DFT results

ZnGa2O4(100) on top of Au(100) by r²SCAN+rVV10 (remark: this method missed its lab check) -> film-normal component of the film material's bulk static dielectric tensor 10.5, clamped-ion bulk permittivity of the film material in the film thickness direction 3.87
orthorhombic Nd-Ni-In compound Nd5Ni6In11 (Cmmm) by r2SCAN -> Nd 5d orbital occupancy per atom 2.3, E_F-referenced center of mass of the occupied Nd 5d partial DOS -2.36 eV, Ni 3d orbital occupancy per atom 8.9, E_F-referenced center of mass of the occupied Ni 3d partial DOS -1.81 eV, In 5s orbital occupancy per atom 1.1, E_F-referenced center of mass of the occupied In 5s partial DOS -6.02 eV
monoclinic potassium silver zinc chloride (KAgZn2Cl6) (C2/c) by HSE06 -> calculated minimum vertical gap between the valence and conduction bands 4.41 eV, calculated E_g (with SOC) 4.28 eV
LaAu3Zn9 (C2/m) by r2SCAN -> N_5d(E_F) of La in states/(eV·La atom) 1.44, N_4f(E_F) of La in states/(eV·La atom) 0.098, N_5d(E_F) of Au in states/(eV·Au atom) 0.11, N_3d(E_F) of Zn in states/(eV·Zn atom) 0.008
monoclinic lithium barium molybdenum nitride (LiBa4Mo2N7) (P2/c) by r²SCAN shifted to the HSE06 gap -> refractive index extrapolated to infinite wavelength 2.44, electronic part of the relative permittivity (ε_el) 5.96, refractive index at a wavelength of 589 nm 2.61, Δn (long-wavelength limit) 0.099, birefringence Δn at 589 nm 0.110, Abbe number 10
orthorhombic nickel iridium silicide (NiIrSi2) (Pmm2) by r2SCAN -> volume-specific absorption cross-section σ_abs/V of a small sphere in H₂O (400–700 nm) 10 μm²/μm³, volume-specific absorption cross-section σ_abs/V of a small sphere in H₂O (700–1350 nm) 5.7 μm²/μm³
monoclinic NbTaPb4Li6N8 (C2) by PET-MAD-S 1.6 (machine-learned potential) -> incompressibility 49 GPa
rhombohedral La-Mn-Pt compound LaMnPt2 (R-3m) by r²SCAN+SOC -> Pt orbital moment for magnetization along [0.50 1 −0.12] 0.010 Bohr magnetons